Computed values

r2SCAN run on MnRuIr2 (space group I4/mmm, No. 139) finished: DOS at the Fermi level = 0.76 per eV per atom